DFT results

| formula | space group | case | functional | remark | result |
|---|---|---|---|---|---|
| Cu1 Ge1 P1 S1 | R3m, no. 160 | vanadium atom occupying a Cu lattice site, in the growth that favours it most | r2SCAN with HSE06 band edges | further charges may be stable | formation energy with Fermi level at valence band top (charge +2) 1.12 eV; formation energy with Fermi level at valence band top (charge +1) 1.37 eV |
| orthorhombic AgAlO2 | - | F atom occupying an O lattice site, site 4a at 0.12 0.17 0.44, in equilibrium with the phases into which the crystal would decompose | r2SCAN with HSE06 band edges | - | formation energy with Fermi level at valence band top (charge +1) -0.33 eV; formation energy with Fermi level at valence band top (charge 0) 1.99 eV |